Simulation summary

## Nb14ZnSn [P4/mmm, tetragonal]
r2SCAN meta-GGA results
unscreened plasma energy of free electrons: 4.33 eV
least unscreened plasma energy over polarisations: 4.25 eV
lowest plasmon: 20.45 eV
plasmonic quality −ε1/ε2 at 633 nm: 0.31
sunlight absorbed by an opaque piece: 34 %
daylight through a 10 nm film: 19 %

## Sr2IrAgN [P4/mmm, tetragonal]
r2SCAN meta-GGA results
interband ε2 (3 eV): 8.3
interband ε2 (5 eV): 2.9

## HfNF [R-3m, rhombohedral]
r2SCAN+D3(BJ) results
electron effective mass: 0.95 electron masses

## GdAlO3 perovskite, at a temperature of 600 K
r2SCAN meta-GGA results
lattice thermal conductivity (a): 4.6 W/(m K)
lattice thermal conductivity (b): 5.1 W/(m K)
lattice thermal conductivity (c): 5.5 W/(m K)

## AgNb4S8 [R3m, rhombohedral]
r2SCAN+rVV10 results
field gradient Vzz (Ag): -11.2 ×10²¹ V/m²
field gradient's asymmetry (Ag): 0.00

## MgBeO2 [Pna21, orthorhombic], (010) facet, top layer O, then MgBe, from the bulk band edges
r2SCAN meta-GGA results
surface electron affinity: 0.79 eV

## Si2PS4 [I-4]
HSE06 hybrid DFT results
calculated band gap: 3.70 eV

## V3Pd2 [I4/mmm, tetragonal], tungsten dopant on a vanadium site (13-fold site), 1 out of 15
HSE06 hybrid DFT results
density of states within about 0.4 eV of the Fermi level: 0.584 states/eV per atom

## SnGe2O4 [P42/mbc], at 600 K
r2SCAN meta-GGA results
lattice thermal conductivity (a): 3.6 W/(m K)
lattice thermal conductivity (b): 3.6 W/(m K)
lattice thermal conductivity (c): 5.6 W/(m K)

## Ruddlesden-Popper Ba2ZrO4 [I4/mmm], +1% uniaxial strain along [001]
HSE06+BSE results
remark: doubtful: the reference from which the result counts may be unsound
binding energy of the lowest direct exciton: 0.443 eV

## Ca3GaAs3 [Pnma, orthorhombic], conduction-band electrons
r2SCAN + SOC results
remark: The undoped crystal's own electrons and holes change the coefficient by 10 μV/K or more up to 10¹⁸ per cm³ at 900 K, and the second set's often at heavier doping and lower temperature too. Those values hang on the gap, and on giving electrons and holes the same relaxation time. r2SCAN usually makes a gap too narrow. HSE06 gives these bands a gap of 0.95 eV
highest power factor over relaxation time (300 K): 9.9 ×10¹⁰ W/(m K² s)
highest power factor over relaxation time (600 K): 22 ×10¹⁰ W/(m K² s)
highest power factor over relaxation time (900 K): 34 ×10¹⁰ W/(m K² s)

## Rh2Al5 [P63/mmc]
r2SCAN meta-GGA results
thermal pressure at 300 K (a): 3.3 MPa/K
thermal pressure at 300 K (b): 3.3 MPa/K
thermal pressure at 300 K (c): 4.2 MPa/K

## half-Heusler ZrRhSb, antimony vacancy defect
r2SCAN with HSE06 band edges results
transition level above valence band (+1/0): 0.65 eV
transition level below conduction band (+1/0): 0.89 eV
transition level above valence band (0/-1): 0.81 eV
transition level below conduction band (0/-1): 0.73 eV
transition level above valence band (-1/-2): 0.97 eV
transition level below conduction band (-1/-2): 0.57 eV

## Zr4NiPd [P4/mcc, tetragonal]
r2SCAN meta-GGA results
mean interband ε2 from 800 to 2500 nm: 64

## CdSnSCl2 [Cmcm, orthorhombic]
r2SCAN+rVV10 results
bulk over shear modulus: 1.91
longitudinal sound speed: 3.39 km/s
transverse sound speed: 1.88 km/s
mean sound speed: 2.09 km/s
Debye temperature: 214 K
minimum lattice thermal conductivity: 0.47 W/(m K)

## amorphous GeO2, bismuth dopant on a germanium site, averaged over sites
HSE06 hybrid DFT results
remark: this method failed its lab check; a learned potential made the glass
transition level above valence band (+1/0): 2.11 eV
transition level below conduction band (+1/0): 3.12 eV
transition level above valence band (0/-1): 2.53 eV
transition level below conduction band (0/-1): 2.70 eV
transition level above valence band (+1/-1): 2.32 eV
transition level below conduction band (+1/-1): 2.91 eV

## Cu5GeP [P4/mmm, tetragonal]
r2SCAN meta-GGA results
volume: 12.9 Å³ per atom

## BaAgSb [P63/mmc, hexagonal], (0001) facet, top layer a half-occupied layer of Ba, then AgSb, from the bulk band edges
r2SCAN+rVV10 results
remark: The ionisation energy lies outside the usual range, so it may be wrong
surface ionization energy: 1.21 eV

## Zr2ZnN [P63/mmc, hexagonal]
G0W0@r2SCAN results
lifetime of electrons at 2 eV by G0W0: 7.1 fs
inelastic mean free path of electrons at 2 eV by G0W0: 3.4 nm
inelastic mean free path of electrons at 5 eV by G0W0: 0.6 nm
lifetime of holes at 2 eV by G0W0: 3.2 fs
inelastic mean free path of holes at 2 eV by G0W0: 0.9 nm

## CaMn2O5 [Pmmn, orthorhombic], uniaxial [001] strain of +3%
M06-SX results
magnetic moment: 0.00 μB per atom

## Au2InGa [P21/m, monoclinic]
r2SCAN meta-GGA results
elastic constant (C46): -3.2 GPa

## CeScH2Br4 [P-6m2, hexagonal]
r2SCAN+rVV10 results
cohesive energy: 3.96 eV/atom
density: 4.81 g/cm³

## Cs2VF4 [I4/mmm, tetragonal], at a temperature of 300 K
r2SCAN+U results
lattice thermal conductivity (a): 2.9 W/(m K)
lattice thermal conductivity (b): 2.9 W/(m K)
lattice thermal conductivity (c): 1.2 W/(m K)

## Au6InSn [P4/mmm, tetragonal]
r2SCAN meta-GGA results
calculated band gap: 0.00 eV